Calculated properties

orthorhombic SrCaGe (Pnma, No. 62) by r²SCAN + spin-orbit coupling (remark: The undoped crystal's own electrons and holes change the coefficient by 10 μV/K or more up to 10¹⁸ per cm³ at 600 K and up to 10¹⁹ at 900 K, and the second set's often at heavier doping and lower temperature too. Those values, of which some even have their sign reversed, hang on the gap, and on giving electrons and holes the same relaxation time. r2SCAN usually makes a gap too narrow) → Seebeck tensor component Saa at 600 K without doping 176 μV/K, undoped b-axis Seebeck coefficient at 600 K -454 μV/K, undoped b-axis Seebeck coefficient at 900 K -323 μV/K, intrinsic c-axis thermopower at 600 K -610 μV/K, intrinsic c-axis thermopower at 900 K -446 μV/K
cubic SrPdSi (P213, No. 198) by r²SCAN + spin-orbit coupling (remark: The undoped crystal's own electrons and holes change the coefficient by 10 μV/K or more up to 10²¹ per cm³ at 300 K, up to 10²¹ at 600 K and up to 10²¹ at 900 K, and the second set's often at heavier doping and lower temperature too. Those values hang on the overlap, and on giving electrons and holes the same relaxation time. HSE06 gives these bands no gap) → Seebeck coefficient at zero doping and T = 300 K 9 μV/K, Seebeck coefficient at zero doping and T = 600 K 19 μV/K, Seebeck coefficient at zero doping and T = 900 K 28 μV/K
orthorhombic Cu2CdSiSe4 (Pmn21, No. 31) by HSE06 + spin-orbit coupling → Seebeck coefficient at zero doping and T = 900 K -644 μV/K
monoclinic NbO2 (niobium(IV) oxide) (P2/c, No. 13) by r²SCAN + spin-orbit coupling (remark: The undoped crystal's own electrons and holes change the coefficient by 10 μV/K or more up to 10²¹ per cm³ at 300 K, up to 10²¹ at 600 K and up to 10²¹ at 900 K, and the second set's often at heavier doping and lower temperature too. Those values, of which some even have their sign reversed, hang on the overlap, and on giving electrons and holes the same relaxation time. r2SCAN can close a real gap) → S (undoped, highest-σ direction, 300 K) 25 μV/K, S (undoped, highest-σ direction, 600 K) 35 μV/K, S (undoped, highest-σ direction, 900 K) 35 μV/K, intrinsic Seebeck coefficient along the second most conductive axis at room temperature -3 μV/K, intrinsic Seebeck coefficient along the second most conductive axis at 600 K -27 μV/K, intrinsic Seebeck coefficient along the second most conductive axis at 900 K -39 μV/K
triclinic Sr4Sn4O11 (P1, No. 1) by HSE06 + spin-orbit coupling → S (undoped, highest-σ direction, 900 K) -32 μV/K, intrinsic Seebeck coefficient along the second most conductive axis at 900 K 105 μV/K, thermoelectric power of the undoped crystal along its least conducting principal axis at 900 K -784 μV/K
Y6NiBr10 (P-1) by r²SCAN + spin-orbit coupling (remark: The undoped crystal's own electrons and holes change the coefficient by 10 μV/K or more up to 10¹⁹ per cm³ at 600 K and up to 10²⁰ at 900 K, and the second set's often at heavier doping and lower temperature too. Those values, of which some even have their sign reversed, hang on the gap, and on giving electrons and holes the same relaxation time. r2SCAN usually makes a gap too narrow. HSE06 gives these bands a gap of 0.86 eV) → thermoelectric power of the undoped crystal along its least conducting principal axis at room temperature -366 μV/K, thermoelectric power of the undoped crystal along its least conducting principal axis at 600 K -310 μV/K, thermoelectric power of the undoped crystal along its least conducting principal axis at 900 K -255 μV/K
Zr3Pd4As4 (Pm) by r²SCAN + spin-orbit coupling (remark: The undoped crystal's own electrons and holes change the coefficient by 10 μV/K or more up to 10²⁰ per cm³ at 300 K, up to 10²¹ at 600 K and up to 10²¹ at 900 K, and the second set's often at heavier doping and lower temperature too. Those values, of which some even have their sign reversed, hang on the overlap, and on giving electrons and holes the same relaxation time. r2SCAN can close a real gap. HSE06 gives these bands no gap) → S (undoped, highest-σ direction, 300 K) -7 μV/K, S (undoped, highest-σ direction, 600 K) -7 μV/K, S (undoped, highest-σ direction, 900 K) -7 μV/K, intrinsic Seebeck coefficient along the second most conductive axis at room temperature 3 μV/K, intrinsic Seebeck coefficient along the second most conductive axis at 600 K 16 μV/K, intrinsic Seebeck coefficient along the second most conductive axis at 900 K 29 μV/K
orthorhombic Ca5As4 (Cmce, No. 64) by r²SCAN + spin-orbit coupling (remark: The undoped crystal's own electrons and holes change the coefficient by 10 μV/K or more up to 10¹⁹ per cm³ at 600 K and up to 10²⁰ at 900 K, and the second set's often at heavier doping and lower temperature too. Those values, of which some even have their sign reversed, hang on the gap, and on giving electrons and holes the same relaxation time. r2SCAN usually makes a gap too narrow. HSE06 gives these bands a gap of 0.80 eV) → intrinsic c-axis thermopower at room temperature 0 μV/K, intrinsic c-axis thermopower at 600 K -32 μV/K, intrinsic c-axis thermopower at 900 K -55 μV/K
tetragonal Nb2FePdSn2 (I-42d, No. 122) by HSE06 + spin-orbit coupling → Seebeck tensor component Saa at 600 K without doping -8 μV/K, Seebeck tensor component Saa at 900 K without doping -9 μV/K, intrinsic c-axis thermopower at 600 K -642 μV/K, intrinsic c-axis thermopower at 900 K -456 μV/K
orthorhombic KCuHfS3 (Cmcm, No. 63) by HSE06 + spin-orbit coupling → Seebeck tensor component Saa at 900 K without doping -186 μV/K, intrinsic c-axis thermopower at 900 K 843 μV/K
monoclinic BiS2 (bismuth disulfide) (P21, No. 4) by HSE06 + spin-orbit coupling → Seebeck coefficient at zero doping and T = 600 K -231 μV/K, Seebeck coefficient at zero doping and T = 900 K -208 μV/K
tetragonal MgHfNi2Bi2 (I-42d, No. 122) by HSE06 + spin-orbit coupling → Seebeck tensor component Saa at room temperature without doping -31 μV/K, Seebeck tensor component Saa at 600 K without doping -1 μV/K, Seebeck tensor component Saa at 900 K without doping -3 μV/K, intrinsic c-axis thermopower at room temperature 319 μV/K, intrinsic c-axis thermopower at 600 K 115 μV/K, intrinsic c-axis thermopower at 900 K 73 μV/K
trigonal LiSmCu2P2 (P-3m1, No. 164) by DFT-HSE06 → Seebeck tensor component Saa at room temperature without doping -1 μV/K, Seebeck tensor component Saa at 600 K without doping 2 μV/K, Seebeck tensor component Saa at 900 K without doping 6 μV/K, intrinsic c-axis thermopower at room temperature -21 μV/K, intrinsic c-axis thermopower at 600 K -37 μV/K, intrinsic c-axis thermopower at 900 K -45 μV/K
orthorhombic WGe2 (tungsten digermanide) (Pnma, No. 62) by HSE06 + spin-orbit coupling → intrinsic c-axis thermopower at 600 K -12 μV/K, intrinsic c-axis thermopower at 900 K -24 μV/K
orthorhombic Sr3In5 (Cmcm, No. 63) by HSE06 + spin-orbit coupling → Seebeck tensor component Saa at room temperature without doping 3 μV/K, Seebeck tensor component Saa at 600 K without doping 9 μV/K, Seebeck tensor component Saa at 900 K without doping 16 μV/K, undoped b-axis Seebeck coefficient at room temperature 4 μV/K, undoped b-axis Seebeck coefficient at 600 K 8 μV/K, undoped b-axis Seebeck coefficient at 900 K 12 μV/K
CdSnSbP (I212121) by r²SCAN + spin-orbit coupling (remark: The undoped crystal's own electrons and holes change the coefficient by 10 μV/K or more up to 10¹⁸ per cm³ at 300 K, up to 10¹⁹ at 600 K and up to 10²⁰ at 900 K, and the second set's often at heavier doping and lower temperature too. Those values, of which some even have their sign reversed, hang on the gap, and on giving electrons and holes the same relaxation time. r2SCAN usually makes a gap too narrow. HSE06 gives these bands a gap of 0.28 eV) → Seebeck tensor component Saa at room temperature without doping -76 μV/K, Seebeck tensor component Saa at 600 K without doping -62 μV/K, Seebeck tensor component Saa at 900 K without doping -66 μV/K, undoped b-axis Seebeck coefficient at room temperature -76 μV/K, undoped b-axis Seebeck coefficient at 600 K -58 μV/K, undoped b-axis Seebeck coefficient at 900 K -66 μV/K